Calculated properties

Task: estimate the GW (G0W0@PBE) result for ε-FeSi in P213 (at 12 gigapascals) (remark: doubtful).
Answer: calculated band gap 0.2 eV
As measured, FeSi (B20, P213) at ambient pressure has a band gap of 0.05 eV (at low temperature, approximate).

Task: estimate the hybrid DFT (HSE06) result for CaLu2Ag2S5 (calcium lutetium silver sulfide) in R3m.
Answer: calculated band gap 2.4 eV